First-principles data

According to G0W0@r²SCAN (with r²SCAN's spin-orbit coupling added), Hg₃In₂Se₆ (R3) has a calculated least direct gap by G0W0 with spin-orbit coupling of 0.93 eV and a calculated excess of the least direct gap over the band gap by G0W0 with spin-orbit coupling of 0.00 eV. At the G0W0@r²SCAN (with r²SCAN's spin-orbit coupling added) level, Ca₄Bi₂O (I4/mmm) shows a calculated least direct gap by G0W0 with spin-orbit coupling of 1.77 eV and a calculated excess of the least direct gap over the band gap by G0W0 with spin-orbit coupling of 0.29 eV. According to G0W0@r²SCAN (with r²SCAN's spin-orbit coupling added), Sn8Si4TeSe5S10 (P1) has a calculated least direct gap by G0W0 with spin-orbit coupling of 2.28 eV and a calculated excess of the least direct gap over the band gap by G0W0 with spin-orbit coupling of 0.00 eV. According to G0W0@r²SCAN (with r²SCAN's spin-orbit coupling added), Mg3ZnTe4 (I-42m) has a calculated least direct gap by G0W0 with spin-orbit coupling of 3.39 eV and a calculated excess of the least direct gap over the band gap by G0W0 with spin-orbit coupling of 0.00 eV.